Simulation summary

When Mo7Ir [Fm-3m] is calculated with PBEsol, the formation energy is 0.22 eV per atom.
We ran r2SCAN+U on AlNi3O6 [P-3m1] and found that its states at the Fermi level per eV per atom of its element (Ni 3d) is 0.20, its states at the Fermi level per eV per atom of its element (Al 3p) is 0.020 and its states at the Fermi level per eV per atom of its element (O 2p) is 0.20.
When holes in NaBS2O8 [P2/c] is calculated with HSE06 + spin-orbit coupling (remark: The holes are so heavy that they may hop rather than move in bands, which the calculation assumes), the Seebeck coefficient at 600 K (doping 1e+18 per cm³) is 757 μV/K, the Seebeck coefficient at 600 K (doping 1e+19 per cm³) is 558 μV/K, the Seebeck coefficient at 600 K (doping 1e+20 per cm³) is 361 μV/K and the Seebeck coefficient at 600 K (doping 1e+21 per cm³) is 171 μV/K.
When CdZnSnO4 [Pmma] (-2% uniaxial strain along [001]) is calculated with r2SCAN, the mean electron effective mass is 0.21 electron masses.
We ran r2SCAN on In6CuRh5 [P2/m] and found that its shear modulus is 50.8 GPa, its Young's modulus is 137 GPa, its Poisson ratio is 0.35, its density is 10.6 g/cm³, its hydrostatic bulk modulus is 156 GPa and its universal anisotropy index is 1.5.
When NbFeS5 [P2_1/m] (300 K) is calculated with r2SCAN+rVV10, the frequency below which heat is carried in 100 nm grains (50%) is 73 cm-1 and the frequency below which heat is carried in 100 nm grains (90%) is 214 cm-1.
When Au6Zn5 [Immm] is calculated with r2SCAN, the colour CIELAB (L*) is 90, the colour CIELAB (a*) is 3, the colour CIELAB (b*) is 8 and the colour CIELAB (C*) is 9.
We ran r2SCAN+U on Co7H4P6O24 [P-1] and found that its log moment slope with log volume is 0.02 and its hydrostatic bulk modulus is 113 GPa.
We ran r2SCAN on GaInS3 [P6_3/mmc] and found that its mean electron effective mass is 0.07 electron masses.
We ran LDA on Pt2ZrSr [P4/mmm] and found that its volume is 20.7 Å³ per atom.
When TaCa2CsO5 [Immm] (same cell size and shape as RbCa2TaO5) is calculated with r2SCAN+D3(BJ)-ATM, the lowest optical phonon at the zone centre (negative if imaginary) is 91.23 cm⁻¹, the mean electronic relative permittivity is 3.953 and the long-wavelength refractive index (mean over directions) is 1.988.
We ran PBEsol+DMFT on Co4WMoTi6 [I4/mmm] and found that its largest lasting moment of a d shell in the paramagnet is 0.275 μB, its largest instantaneous moment of a d shell is 1.741 μB and its mass enhancement of the quasiparticles is 1.300.
When HfCs2Se3 [Cmcm] is calculated with r2SCAN+rVV10 shifted to the HSE06 gap, the computed onset above band gap is 0.00 eV, the onset of direct absorption at 10 per μm is 2.50 eV, the direct absorption at 589 nm is 0.00 per μm and the efficiency of an ideal solar cell 0.5 μm thick by direct absorption is 14.7 %.
We ran HSE06 on FeSrLi3N3 [R-3] and found that its computed band gap is 0.00 eV.
We ran r2SCAN on CuRh2Y2Si3 [Amm2] and found that its bulk modulus is 141 GPa.
When Rh5Y2B2Sb [P4/mbm] is calculated with r2SCAN, the formation energy is -0.84 eV per atom.
When ZnMgP2Se6 [P2_1] is calculated with HSE06, the computed band gap is 2.59 eV.
We ran r2SCAN on ZnIr2Ca2Ge3 [Cm] and found that its width of hyperbolic range is 0.00 eV and its mean interband ε2 from 800 to 2500 nm is 33.
When S on the O site (S_O) in HfOS (hafnium oxysulfide) [P2_13] is calculated with r2SCAN with HSE06 band edges (remark: further charges may be stable), the transition level above valence band (+4/+2) is 0.41 eV, the transition level below conduction band (+4/+2) is 3.60 eV, the transition level above valence band (+2/+1) is 0.64 eV, the transition level below conduction band (+2/+1) is 3.38 eV, the transition level above valence band (+1/0) is 0.84 eV and the transition level below conduction band (+1/0) is 3.17 eV.
We ran PET-OMat-S (machine-learned potential) on NiFeY2 [P4/mmm] and found that its highest zone-centre vibration of the computed cell is 195.5 cm⁻¹.
We ran r2SCAN on SnAuMnNbSi [P2_1/m] and found that its largest atomic moment is 3.46 μB, its magnetisation is 0.00 T, its size of the spin polarisation at Fermi level is 0.00 % and its lead of parallel spins over the best other order is -30 meV per magnetic atom.
When ScBiSn2Se2S3 [Cm] (ε_biax = +1.2% in the (001) plane) is calculated with OFR2, the computed band gap is 0.67 eV.
We ran r2SCAN on Sr2P6O17 [P2_1] and found that its shear modulus is 27 GPa and its Young's modulus is 63 GPa.
We ran r2SCAN+U on MoGdBa2O6 [C2/m] and found that its vibrational free energy (50 K) is 50 meV/atom, its vibrational free energy (100 K) is 47 meV/atom, its vibrational free energy (200 K) is 32 meV/atom, its vibrational free energy (298 K) is 8 meV/atom, its vibrational free energy (600 K) is -103 meV/atom and its vibrational free energy (1000 K) is -308 meV/atom.